We ran r²SCAN on barium gallium oxide (Ba<sub>2</sub>GaO<sub>3</sub>) [P2<sub>1</sub>] and found that its mean atomic volume is 20.0 A^3/atom.